Computed values

NdAgPb in P63mc by DFT (r2SCAN) => plasma energy ħω_p 1.65 eV, rms electron group velocity at E_F 4.53 ×10⁵ m/s, λ × ρ_0 99.4 ×10⁻¹⁶ Ω m², minimum unscreened plasma frequency 1.14 eV, largest principal value of ω_p 1.85 eV, ρ × λ (best axis) 84.6 ×10⁻¹⁶ Ω m²
NiRh2Pt6 in C2/m by DFT (r2SCAN) => plasma energy ħω_p 5.18 eV, rms electron group velocity at E_F 3.64 ×10⁵ m/s, λ × ρ_0 7.61 ×10⁻¹⁶ Ω m², minimum unscreened plasma frequency 4.80 eV, largest principal value of ω_p 5.50 eV, ρ × λ (best axis) 6.86 ×10⁻¹⁶ Ω m²
Sc2RuGe in P4/mmm by DFT (r2SCAN) => plasma energy ħω_p 4.78 eV, rms electron group velocity at E_F 6.03 ×10⁵ m/s, λ × ρ_0 13.2 ×10⁻¹⁶ Ω m², minimum unscreened plasma frequency 3.74 eV, largest principal value of ω_p 5.23 eV, ρ × λ (best axis) 10.8 ×10⁻¹⁶ Ω m²
Sc5CBi2Sb in P4/mmm by DFT (r2SCAN) => plasma energy ħω_p 2.22 eV, rms electron group velocity at E_F 2.50 ×10⁵ m/s, λ × ρ_0 28.1 ×10⁻¹⁶ Ω m², minimum unscreened plasma frequency 1.71 eV, largest principal value of ω_p 2.43 eV, ρ × λ (best axis) 23.8 ×10⁻¹⁶ Ω m²
Ti2MoAl in P4/mmm by DFT (r2SCAN) => plasma energy ħω_p 4.12 eV, rms electron group velocity at E_F 4.25 ×10⁵ m/s, λ × ρ_0 12.8 ×10⁻¹⁶ Ω m², minimum unscreened plasma frequency 3.36 eV, largest principal value of ω_p 4.45 eV, ρ × λ (best axis) 11.3 ×10⁻¹⁶ Ω m²
TaRuPd2 in P4/mmm by DFT (r2SCAN) => plasma energy ħω_p 4.53 eV, rms electron group velocity at E_F 3.80 ×10⁵ m/s, λ × ρ_0 10.9 ×10⁻¹⁶ Ω m², minimum unscreened plasma frequency 3.90 eV, largest principal value of ω_p 5.57 eV, ρ × λ (best axis) 6.54 ×10⁻¹⁶ Ω m²
HfGe in Fm-3m by DFT (r2SCAN) => plasma energy ħω_p 3.29 eV, rms electron group velocity at E_F 6.20 ×10⁵ m/s, λ × ρ_0 29.7 ×10⁻¹⁶ Ω m²
RhIr6Pt in P4/mmm by DFT (r2SCAN) => plasma energy ħω_p 8.40 eV, rms electron group velocity at E_F 6.14 ×10⁵ m/s, λ × ρ_0 4.62 ×10⁻¹⁶ Ω m², minimum unscreened plasma frequency 8.05 eV, largest principal value of ω_p 8.58 eV, ρ × λ (best axis) 4.44 ×10⁻¹⁶ Ω m²
Sr4AgAu in P4/mmm by DFT (r2SCAN) => plasma energy ħω_p 2.94 eV, rms electron group velocity at E_F 3.96 ×10⁵ m/s, λ × ρ_0 25.2 ×10⁻¹⁶ Ω m², minimum unscreened plasma frequency 2.81 eV, largest principal value of ω_p 3.17 eV, ρ × λ (best axis) 22.6 ×10⁻¹⁶ Ω m²
V6Ga2C in I4/mmm by DFT (r2SCAN) => plasma energy ħω_p 2.15 eV, rms electron group velocity at E_F 2.45 ×10⁵ m/s, λ × ρ_0 30.4 ×10⁻¹⁶ Ω m², minimum unscreened plasma frequency 1.99 eV, largest principal value of ω_p 2.22 eV, ρ × λ (best axis) 28.4 ×10⁻¹⁶ Ω m²
HfCrGa5 in P4/mmm by DFT (r2SCAN) => plasma energy ħω_p 4.46 eV, rms electron group velocity at E_F 6.20 ×10⁵ m/s, λ × ρ_0 17.5 ×10⁻¹⁶ Ω m², minimum unscreened plasma frequency 3.05 eV, largest principal value of ω_p 5.02 eV, ρ × λ (best axis) 14.7 ×10⁻¹⁶ Ω m²
Zr2Pt4Al3 in Cmce by DFT (r2SCAN) => plasma energy ħω_p 2.51 eV, rms electron group velocity at E_F 2.85 ×10⁵ m/s, λ × ρ_0 23.9 ×10⁻¹⁶ Ω m², minimum unscreened plasma frequency 2.46 eV, largest principal value of ω_p 2.62 eV, ρ × λ (best axis) 20.8 ×10⁻¹⁶ Ω m²